| Crystal | Space group | Functional | Result |
|---|---|---|---|
| alpha-WB | I41/amd | r²SCAN | conventional cell volume (16 atoms) 165.9 Å³ |
| HfPbO3 | No. 148 | r2SCAN+rVV10 | conventional cell volume (hexagonal axes) 491.7 Å³; number of formula units Z 6 |
| CoF3 | No. 167 | r²SCAN | conventional cell volume (hexagonal axes, Z = 6) 277.8 Å³; volume per atom 11.58 Å³ |
| Cd3BeTe4 | No. 115 | GGA-PBEsol | conventional cell volume 247.6 Å³; number of formula units Z 1 |
| ZnLaO2 | No. 14 | r²SCAN | conventional cell volume 267.7 Å³; number of atoms in the cell 16; volume per atom 16.73 Å³ |
| CdAgLaP2 | No. 156 | r2SCAN+rVV10 | conventional cell volume (5 atoms) 111.1 Å³ |
| InNa2CsCl6 | No. 146 | r²SCAN | conventional cell volume (hexagonal axes, Z = 3) 860.9 Å³ |
| HfInTlF6 | No. 102 | r²SCAN | conventional cell volume 374.9 Å³; number of formula units Z 2 |
| LiPH2Se2 | C2/m | r2SCAN+rVV10 | conventional cell volume 435.4 Å³; number of formula units Z 4; volume per atom 18.14 Å³ |
| YCuNiS4 | Cm | r2SCAN+rVV10 | conventional cell volume 264.0 Å³; number of formula units Z 2 |
| C8H18As2O4 | No. 12 | HSE06+D3 | conventional cell volume (Z = 2) 684.2 Å³; volume per atom 10.69 Å³ |
| Ga2Co6Hf3 | No. 229 | r²SCAN | conventional cell volume 617.3 Å³; number of formula units Z 4; volume per atom 14.03 Å³ |
| TlGaS2O8F2 | No. 14 | r2SCAN+rVV10 | conventional cell volume 353.9 Å³; number of formula units Z 2 |
| TiHfGe4 | No. 38 | HSE | conventional cell volume 202.3 Å³; number of formula units Z 2 |
| AcFeTcO6 | P312 | r2SCAN+U | conventional cell volume (Z = 1) 124.6 Å³ |
| GaCu23BiAs7S32 | No. 111 | r2SCANh | conventional cell volume (64 atoms) 1188 Å³ |